Calculated properties

crystal & symmetry & case & theory & result & measured \\
\hline
tetragonal SrPd$_{9}$As$_{2}$ & I4$_{1}$/amd, no. 141 & - & r2SCAN & energy above hull 53 meV/atom; cohesive energy 4.10 eV/atom; states at Fermi level 0.45 per eV per atom; unenhanced Sommerfeld coefficient 12.6 mJ/(mol K²); density 9.80 g/cm³ & - \\
orthorhombic Co$_{2}$Pt$_{2}$NiAl$_{5}$ & Amm2, no. 38 & - & PBEsol+DMFT & electronic heat capacity coefficient γ 27.99 mJ/(mol K²) & - \\
Zr$_{3}$Ti$_{2}$Zn & - & thin film exposing the (110) face, ca. 9 Å thick, outermost titanium exchanged for hafnium & PBEsol+DMFT & electronic heat capacity coefficient γ 22.470 mJ/(mol K²) & - \\
rock-salt scandium nitride (ScN) & Fm$\bar{3}$m, no. 225 & - & r²SCAN, harmonic, at constant volume & harmonic heat capacity at 298 K by r2SCAN 37.4 J/(mol K) & heat capacity = 37 J/(mol K) \\
hexagonal Na$_{6}$CoSe$_{4}$ & P6$_{3}$mc, no. 186 & - & r2SCAN & vibrational entropy (50 K) 52 J/(mol K); vibrational entropy (100 K) 156 J/(mol K); vibrational entropy (200 K) 314 J/(mol K); vibrational entropy (298 K) 416 J/(mol K); vibrational entropy (600 K) 604 J/(mol K); vibrational entropy (1000 K) 742 J/(mol K) & - \\
trigonal ZnO$_{3}$H$_{4}$ & P31c, no. 159 & - & a learned potential, harmonic, at constant volume, without any electrons' part, on a structure that the potential relaxed and DFT didn't & harmonic heat capacity at 298 K by a learned potential 103.2 J/(mol K) & - \\
tetragonal NaIn$_{3}$As$_{2}$Se$_{2}$ & P$\bar{4}$m2, no. 115 & - & r²SCAN+rVV10, harmonic, at constant volume & harmonic heat capacity at 298 K by r2SCAN 190.4 J/(mol K) & - \\
GeSi2S6 & C2/c & - & r2SCAN & vibrational entropy (50 K) 24.3 J/(mol K); vibrational entropy (100 K) 73.8 J/(mol K); vibrational entropy (200 K) 162.9 J/(mol K); vibrational entropy (298 K) 232.2 J/(mol K); vibrational entropy (600 K) 374.4 J/(mol K); vibrational entropy (1000 K) 486.0 J/(mol K) & - \\
monoclinic RbSrRhO$_{3}$ & C2/m, no. 12 & - & r2SCAN & energy above hull 21 meV/atom; cohesive energy 4.53 eV/atom; states at Fermi level 0.29 per eV per atom; unenhanced Sommerfeld coefficient 4.14 mJ/(mol K²); density 5.29 g/cm³ & - \\
Hf2SiO6 & P2/c & - & PET-MAD, harmonic, on a structure that the potential relaxed and DFT didn't & ratio of the lowest phonon gap's upper edge to its lower (1 if there is no gap) by a learned potential 1.02; zero-point energy by a learned potential 79.4 meV per atom; vibrational entropy at 298 K by a learned potential 155.7 J/(mol K) & - \\
hexagonal Ta$_{4}$AuC$_{2}$S & P$\bar{6}$m2, no. 187 & - & r2SCAN & energy above hull 70 meV/atom; cohesive energy 7.34 eV/atom; states at Fermi level 0.28 per eV per atom; unenhanced Sommerfeld coefficient 5.20 mJ/(mol K²); density 14.32 g/cm³; formation energy with spin-orbit coupling -0.663 eV/atom & - \\
triclinic C$_{10}$H$_{16}$CoO$_{10}$ & P$\bar{1}$, no. 2 & - & r²SCAN+U+rVV10 & vibrational entropy (50 K) 33 J/(mol K); vibrational entropy (100 K) 107 J/(mol K); vibrational entropy (200 K) 255 J/(mol K); vibrational entropy (298 K) 388 J/(mol K); vibrational entropy (600 K) 733 J/(mol K); vibrational entropy (1000 K) 1069 J/(mol K) & - \\
rhombohedral PtAu$_{2}$Sn$_{3}$ & R$\bar{3}$c, no. 167 & - & r2SCAN & energy above hull 19 meV/atom; cohesive energy 3.99 eV/atom; states at Fermi level 0.34 per eV per atom; unenhanced Sommerfeld coefficient 4.80 mJ/(mol K²); density 11.96 g/cm³; formation energy with spin-orbit coupling -0.268 eV/atom & - \\
pyrochlore neodymium zirconate (Nd2Zr2O7) & - & - & r2SCAN & isochoric heat capacity (50 K) 42 J/(mol K); isochoric heat capacity (100 K) 100 J/(mol K); isochoric heat capacity (200 K) 180 J/(mol K); isochoric heat capacity (298 K) 220 J/(mol K); isochoric heat capacity (600 K) 257 J/(mol K); isochoric heat capacity (1000 K) 268 J/(mol K) & heat capacity = 223.39 J/(mol K) (298 K) \\
tetragonal YFe$_{2}$BSi & I4mm, no. 107 & - & PBEsol+DMFT & electronic heat capacity coefficient γ 47.770 mJ/(mol K²) & - \\
Sr3VO5 & P4/ncc & - & PET-OMat, harmonic, on a structure that the potential relaxed and DFT didn't & ratio of the lowest phonon gap's upper edge to its lower (1 if there is no gap) by a learned potential 1.53; zero-point energy by a learned potential 49.7 meV per atom; vibrational entropy at 298 K by a learned potential 241.2 J/(mol K) & - \\